{"formula": "MgPb4S5", "sg": "Immm", "xc": "DFT (r2SCAN)", "unit cell volume (20 atoms) [Å³]": 499.5, "volume per atom [Å³]": 24.98}
{"formula": "Gd2CoNi2Si6", "sg": "P2/m", "xc": "PBE+U", "unit cell volume [Å³]": 178.2, "number of atoms in the cell": 11}
{"formula": "Cs3LiZnGaSb3", "sg": "P-6", "xc": "r2SCAN+rVV10", "unit cell volume (Z = 1) [Å³]": 328.8}
{"formula": "TiPO3F3", "sg": "P-1", "xc": "r2SCAN+rVV10", "unit cell volume [Å³]": 405.4, "number of formula units Z": 4, "volume per atom [Å³]": 12.67}
{"formula": "Na2MgSiO4", "sg": "Pc", "xc": "DFT (PBE)", "unit cell volume (16 atoms) [Å³]": 209.8}
{"formula": "LiTlBa2Te3", "sg": "Cmce", "xc": "r2SCAN+rVV10", "unit cell volume (56 atoms) [Å³]": 2065}
{"formula": "Nb2ZrSe6", "sg": "C2/m", "xc": "r2SCAN+D3(BJ)", "unit cell volume [Å³]": 424.1, "number of formula units Z": 2}
{"formula": "Na2CoF4", "sg": "Pbam", "xc": "r2SCAN+U", "unit cell volume [Å³]": 168.1, "number of formula units Z": 2, "volume per atom [Å³]": 12.01}
{"formula": "FeB-type LaSi", "sg": "Pnma", "xc": "DFT (r2SCAN)", "unit cell volume [Å³]": 207.2, "number of atoms in the cell": 8}
{"formula": "HfTi3Si2Ge2", "sg": "Pmm2", "xc": "DFT (PBE)", "unit cell volume [Å³]": 130.5, "number of atoms in the cell": 8, "volume per atom [Å³]": 16.31}
{"formula": "lithium magnesium orthophosphate", "sg": "Cmcm", "xc": "DFT (r2SCAN)", "unit cell volume [Å³]": 270.8, "number of atoms in the cell": 28}
{"formula": "marcasite-type ruthenium diphosphide", "xc": "rev-vdW-DF2", "unit cell volume [Å³]": 87.78, "number of atoms in the cell": 6, "volume per atom [Å³]": 14.63}
{"formula": "Mn2STe", "sg": "R-3m", "xc": "DFT (PBE)", "remark": "not the ground state", "unit cell volume (hexagonal axes) [Å³]": 231.4, "number of formula units Z": 3}
{"formula": "MoAl", "sg": "Cmcm", "xc": "PET-OMat-S (machine-learned potential)", "unit cell volume (Z = 4) [Å³]": 122.7}
{"formula": "ReCoOs", "sg": "Ama2", "xc": "DFT (r2SCAN)", "unit cell volume (Z = 4) [Å³]": 156.7}
{"formula": "Mg3Si2GeP6", "sg": "C2", "xc": "DFT (r2SCAN)", "unit cell volume [Å³]": 507.7, "number of atoms in the cell": 24}
{"formula": "WO2F2", "sg": "Pmc21", "xc": "HSE06+D3", "unit cell volume (Z = 2) [Å³]": 188.8, "volume per atom [Å³]": 18.88}
{"formula": "diindium selenide", "sg": "Fmm2", "xc": "CHGNet 0.3.0 (machine-learned potential)", "remark": "doubtful: it relaxed to a cell whose proportions differ from the given one's by over 8%", "unit cell volume (12 atoms) [Å³]": 341.4}
{"formula": "BiSb3Te6", "sg": "Pm", "xc": "PBE+D3(BJ)", "unit cell volume [Å³]": 321.0, "number of formula units Z": 1, "volume per atom [Å³]": 32.10}
{"formula": "C5H7I2N5", "sg": "Pnma", "xc": "HSE06+D3", "unit cell volume [Å³]": 1037, "number of formula units Z": 4}
{"formula": "HfTaMo", "sg": "I4mm", "xc": "DFT (r2SCAN)", "unit cell volume (Z = 2) [Å³]": 110.1, "volume per atom [Å³]": 18.35}
{"formula": "PmS2", "sg": "P21/c", "xc": "DFT (r2SCAN)", "unit cell volume [Å³]": 259.9, "number of formula units Z": 4}
{"formula": "Ni2InSn", "sg": "Fm-3m", "xc": "vdW-DF-C09", "unit cell volume (16 atoms) [Å³]": 246.3}
{"formula": "CeAlSi2", "sg": "P-3m1", "xc": "DFT (r2SCAN)", "unit cell volume [Å³]": 166.7, "number of formula units Z": 2}
{"formula": "KAgZrS3", "sg": "P21/m", "xc": "r2SCAN+rVV10", "unit cell volume (12 atoms) [Å³]": 277.0, "volume per atom [Å³]": 23.08}
{"formula": "ZrSSe", "sg": "C2", "xc": "DFT (PBEsol)", "unit cell volume (Z = 8) [Å³]": 572.9}
{"formula": "Tl2CdTe2", "sg": "Ibam", "xc": "r2SCANh", "unit cell volume [Å³]": 726.2, "number of atoms in the cell": 20}
{"formula": "CaGaGe", "sg": "P63/mmc", "xc": "DFT (r2SCAN)", "unit cell volume (Z = 4) [Å³]": 266.4}
{"formula": "CuSnO2", "sg": "P4mm", "xc": "DFT-LDA", "remark": "doubtful: it relaxed to a cell whose proportions differ from the given one's by over 8%", "unit cell volume [Å³]": 53.94, "number of atoms in the cell": 4}
{"formula": "MgTi5As2O16", "sg": "Cmmm", "xc": "DFT (r2SCAN)", "unit cell volume [Å³]": 484.3, "number of atoms in the cell": 48, "volume per atom [Å³]": 10.09}
{"formula": "MgZnHfSnO6", "sg": "R3", "xc": "PET-MAD-S 1.6 (machine-learned potential)", "unit cell volume (hexagonal axes) [Å³]": 340.1, "number of atoms in the cell": 30}
{"formula": "TaCrNi", "sg": "Amm2", "xc": "DFT (r2SCAN)", "unit cell volume (24 atoms) [Å³]": 321.8, "volume per atom [Å³]": 13.41}